We ran HSE06 with spin–orbit coupling on the Zn0.5Mg0.5S0.625Se0.375/Zn0.75Cd0.25S0.375Se0.625 heterojunction on GaAs(001) and found that its CBO (second layer relative to the first layer) is -0.497 eV, its VBO (first layer relative to the second layer) is -0.578 eV, its calculated E_g(first layer) is 3.329 eV and its calculated E_g(second layer) is 2.255 eV.